Simulation summary

SbO(AsO4) in P212121, at 300 K by r2SCAN → κ-weighted median phonon group velocity for transport along the least conductive direction 2.2 km s⁻¹, median τ of heat-carrying phonons along the direction of lowest κ 18 ps
lead(IV) oxide in I4₁/amd, tetragonal by r2SCAN (remark: may be too low, without LO-TO splitting) → highest phonon frequency ω_max 646 cm⁻¹